Computed values

Ti3AlSi2 [P63/mmc] | optB88-vdW | conventional cell volume (12 atoms): 209.7 Å³ | volume per atom: 17.47 Å³
Cs$_6$Te$_2$SeS [No. 143] | DFT (PBEsol) | unit cell volume (10 atoms): 450.9 Å³
SnSi3O8 [P3m1] | DFT (r2SCAN) | unit cell volume: 232.3 Å³ | number of atoms in the cell: 12
Mg$_2$Sc$_2$Cu$_3$ [No. 166] | DFT (r2SCAN) | conventional cell volume (hexagonal axes): 371.8 Å³ | number of atoms in the cell: 21
CaZn$_2$Si$_2$ [No. 139] | PET-MAD-S 1.6 (machine-learned potential) | unit cell volume (10 atoms): 178.0 Å³
PtPd$_3$Si$_4$ [No. 99] | DFT (PBE) | unit cell volume: 116.6 Å³ | number of formula units Z: 1 | volume per atom: 14.57 Å³
TaNbW$_2$ [No. 47] | SG4 | volume of the unit cell: 66.07 Å³ | number of atoms in the cell: 4
Ti2MoGe2 [P4/mbm] | DFT (r2SCAN) | unit cell volume: 155.6 Å³ | number of formula units Z: 2
FeCdIn8 [C222] | DFT (PBEsol) | cell volume (Z = 2): 482.2 Å³
Mg$_3$ZnO$_4$ [No. 166] | DFT (LDA) | conventional cell volume (hexagonal axes): 223.2 Å³ | number of atoms in the cell: 24
Ni$_3$O$_2$ [No. 63] | SOGGA (remark: doubtful) | volume of the conventional unit cell (Z = 4): 192.4 Å³ | volume per atom: 9.618 Å³
La$_2$Ag$_4$MgCd [No. 123] | DFT (r2SCAN) | cell volume V (8 atoms): 188.0 Å³ | volume per atom: 23.50 Å³
Al3InGaP3As2 [Pm] | MACE-MPA-0 (machine-learned potential) | unit cell volume (20 atoms): 457.7 Å³
CaAs$_2$P [No. 2] | hybrid DFT (HSE06) | cell volume: 178.6 Å³ | number of atoms in the cell: 8
Mn$_3$In$_3$TiSbO$_{12}$ [No. 1] | r2SCAN+U | unit cell volume: 237.4 Å³ | number of formula units Z: 1
MgMo$_2$Rh$_3$ [No. 123] | DFT (r2SCAN) | unit cell volume: 87.73 Å³ | number of atoms in the cell: 6